r2SCAN run on rhombohedral Ti₂Mg₂CO₃ (space group #166) finished: phonon-limited resistivity at 300 K = 34.1 μΩ cm
an independent-particle absorption spectrum (r²SCAN, shifted to HSE06's gap) run on tetragonal Hf₃ThO₈ (space group #111) (remark: by direct transitions alone, 0.67 eV above the indirect gap) finished: photon energy at which absorption reaches 1 per μm = 6.35 eV
rev-vdW-DF2 run on WTe₂, 2D slab, 2L, θ = 180°, Te-over-hollow registry finished: calculated smallest direct gap = 1.107 eV
vdW-DF-cx run on rhombohedral CrAgS₂ (space group #160), (112̄0)-oriented surface, 5.2 Å slab finished: work function = 5.01 eV
r2SCAN run on trigonal MnGeTe₃ (space group #162) finished: density = 5.61 g/cm³, energy above competing phases = 2 meV/atom, cohesive energy = 3.05 eV/atom, states at Fermi level = 0.43 per eV per atom
PBEsol run on orthorhombic Bi₂O₃ (space group #60) finished: energy of formation = -1.23 eV/atom; vs experimental value: Bi2O3 (P21/c): formation enthalpy = -1.2 eV/atom (298 K)
r²SCAN+SOC run on hcp La (space group #194), under an applied pressure of 4 GPa finished: density of states within about 0.2 eV of the Fermi level = 1.561 states/eV per atom, mean Fermi velocity = 3.781 10⁵ m/s
r2SCAN run on orthorhombic IrRuNb₂Ge₂ (space group #26) finished: volume = 15.5 Å³/atom
PBE run on rhombohedral SmSI (space group #166) finished: density = 4.73 g/cm³, energy above competing phases = -25 meV/atom; vs experimental value: density = 5.25 g/cm³ (rhombohedral, direct density measurement)
PBEsol run on fluoroperovskite CaCsF₃, under an applied pressure of 4 GPa finished: volume = 17.1 Å³/atom
PBE run on orthorhombic Ga₄Ir₄Y₃ (space group #71) finished: net moment = 0.00 μB/atom
Boltzmann equation in PET-MAD, on a structure that the potential relaxed and DFT didn't run on orthorhombic ZnMgNI (space group #51), temperature: 300 finished: mean lattice thermal conductivity at 300 K by the Boltzmann equation in a learned potential = 5.22 W/(m K), lattice thermal conductivity in its best direction at 300 K by the Boltzmann equation in a learned potential = 8.98 W/(m K), lattice thermal conductivity in its worst direction at 300 K by the Boltzmann equation in a learned potential = 1.46 W/(m K), ratio of the best direction's lattice thermal conductivity to the worst's at 300 K by the Boltzmann equation in a learned potential = 6.15, mean lattice thermal conductivity with one isotope of each element at 300 K by the Boltzmann equation in a learned potential = 5.42 W/(m K), mean width of the phonons, as a share of their frequency, at 300 K by the Boltzmann equation in a learned potential = 2.6 %